We ran r²SCAN on In2Zr9Hf [P4/mmm] and found that its conventional cell volume is 272.2 Å³ and its number of formula units Z is 1. We ran r2SCAN+D3(BJ)-ATM on ScSr2SbO6 [R-3] and found that its cell volume (hexagonal axes, Z = 3) is 388.4 Å³. When GaHfIr2 [Fm-3m] is calculated with PBEsol, the unit cell volume is 248.5 Å³ and the number of atoms in the cell is 16. When LaSbTe [P4/nmm] is calculated with r2SCAN+rVV10, the volume of the conventional unit cell is 186.6 Å³ and the number of formula units Z is 2. When Cu2CdSnSe4 [Pmn21] is calculated with r²SCAN, the cell volume V (Z = 2) is 393.0 Å³ and the volume per atom is 24.56 Å³. When In6I3BrCl2 [C2/m] is calculated with r2SCAN+rVV10, the volume of the unit cell is 817.7 Å³ and the number of atoms in the cell is 24. When GaInSc2N4 [P3m1] is calculated with PET-OMAD-S (machine-learned potential), the unit-cell volume is 110.2 Å³, the number of formula units Z is 1 and the volume per atom is 13.77 Å³. When Al2Mg3N4 [C2/c] is calculated with r2SCANh, the conventional cell volume is 385.2 Å³ and the number of formula units Z is 4. When VW7 [P4/mmm] is calculated with OFR2, the cell volume V (8 atoms) is 123.4 Å³. We ran mBEEF on PbZr2Ba3O9 [P-3m1] and found that its conventional cell volume is 228.0 Å³, its number of formula units Z is 1 and its volume per atom is 15.20 Å³. We ran r²SCAN on NpCoGe2 [Cmcm] and found that its unit cell volume (16 atoms) is 285.0 Å³. When C10H8Cl2N2O3S2Sb2 [P-1] is calculated with r2SCAN+rVV10, the unit cell volume (58 atoms) is 805.6 Å³. When W4YB [C2/m] is calculated with r²SCAN, the cell volume (144 atoms) is 2434 Å³. When scandium oxide [R-3c] is calculated with r²SCAN, the unit cell volume (hexagonal axes, Z = 6) is 350.1 Å³. When Ru4GeSi [P-6m2] is calculated with CHGNet 0.3.0 (machine-learned potential), the cell volume V is 82.41 Å³ and the number of atoms in the cell is 6. When IrInBiO6 [P-31c] is calculated with r²SCAN, the unit cell volume (18 atoms) is 241.0 Å³. When CrIrTe [Cmcm] is calculated with r2SCAN+D3(BJ), the cell volume V is 238.9 Å³, the number of formula units Z is 4 and the volume per atom is 19.91 Å³. We ran r2SCAN+rVV10 on Ti14SnV8CH3Se42 [R3] and found that its volume of the conventional unit cell (hexagonal axes) is 4726 Å³, its number of atoms in the cell is 207 and its volume per atom is 22.83 Å³. When Sc2LiGa [I4/mmm] is calculated with PET-OMAD-S (machine-learned potential), the volume of the conventional unit cell is 148.2 Å³ and the number of atoms in the cell is 8. When VRuAs [F-43m] is calculated with LDA, the unit cell volume is 183.8 Å³ and the number of formula units Z is 4. We ran PBEsol on CdAu2Y [Fm-3m] and found that its volume of the conventional unit cell is 321.0 Å³ and its number of atoms in the cell is 16. We ran HSE06 on Al2Ca3C2O2 [R-3m] and found that its cell volume (hexagonal axes) is 360.2 Å³ and its number of atoms in the cell is 27. When Sc8Te3Se [Amm2] is calculated with r²SCAN, the cell volume V is 525.3 Å³ and the number of formula units Z is 2. When ZnCdTe2 [P4/mmm] is calculated with PET-OMAD-S (machine-learned potential), the cell volume V is 100.0 Å³ and the number of formula units Z is 1. When GeW19O60 [P1] is calculated with r2SCAN+U, the volume of the conventional unit cell (Z = 1) is 1064 Å³. We ran r²SCAN on K2Na2Ca2Hg2BiSbAs2 [Pmn21] and found that its cell volume is 674.2 Å³ and its number of atoms in the cell is 24. We ran r²SCAN on Hf3ScB2N3 [P3m1] and found that its volume of the conventional unit cell (9 atoms) is 98.82 Å³. We ran r2SCAN+rVV10 on Ge4Te3Se4 [P-3] and found that its conventional cell volume (22 atoms) is 613.6 Å³. We ran r²SCAN on MoVNb2 [F-43m] and found that its volume of the conventional unit cell is 257.8 Å³ and its number of formula units Z is 4. When wurtzite mercury sulfide is calculated with HSE06+D3(BJ), the conventional cell volume is 100.2 Å³ and the number of atoms in the cell is 4. When FeAsP [P2/m] is calculated with PBEsol, the volume of the unit cell is 81.10 Å³ and the number of atoms in the cell is 6. We ran r²SCAN on Fe3Ge [Pm-3m] and found that its unit-cell volume (Z = 1) is 49.16 Å³.